First-principles data

Calculations on the Pd-Ni compound PdNi2 in P-3m1 with EAM (force field) yield a volume of the unit cell (3 atoms) of 37.44 Å³ and a volume per atom of 12.48 Å³.

Calculations on potassium platinum carbide (K2PtC2) in P-3m1 with MACE-MPA-0 (machine-learned potential) yield a conventional cell volume of 121.8 Å³, a number of atoms in the cell of 5 and a volume per atom of 24.35 Å³.

Calculations on CV2 in P-3m1 with PET-OMat-S (machine-learned potential) yield a unit cell volume (3 atoms) of 32.71 Å³ and a volume per atom of 10.90 Å³.

Calculations on silver copper antimonide (Ag8CuSb3) in P3m1 with r²SCAN+SOC yield a unit cell volume (12 atoms) of 237.7 Å³.

Calculations on Cs3Cl2Br in P-3m1 with DFT-r2SCAN yield a unit-cell volume (Z = 1) of 269.0 Å³ and a volume per atom of 44.84 Å³.

With DFT-r2SCAN, we obtain for the Mg-Zr-Li compound Mg2ZrLi in P4/mmm a cell volume of 85.62 Å³ and a number of formula units Z of 1.

Calculations on calcium ruthenium technetium oxide (Ca2RuTcO6) in P21/c with DFT-r2SCAN yield a volume of the unit cell of 229.0 Å³ and a number of atoms in the cell of 20.

With rev-vdW-DF2, we obtain for Sb4NI in P3m1 a unit cell volume (12 atoms) of 314.9 Å³ and a volume per atom of 26.24 Å³.